First-principles data

Crystal, Symmetry, Case, Method, r2SCAN+U average phonon linewidth-to-frequency ratio at 300 K [%], off-diagonal share of the phonon thermal conductivity at 300 K in an r2SCAN+U BTE calculation [%]
tetragonal Fe₂WO₆, P4₂/mnm, temperature: 300, Boltzmann equation in r²SCAN+U, 3.4, 9.00